Calculated properties

With rSCAN, we obtain for CuRh2Al4 in Cmmm, no. 65 (remark: doubtful: it includes the strain energy of another functional's geometry) a ΔEf of -0.75 eV/atom. Calculations on Ba2CoCl6 in P21/c, no. 14 with r2SCAN+U+rVV10 yield a ΔEf of -2.32 eV/atom.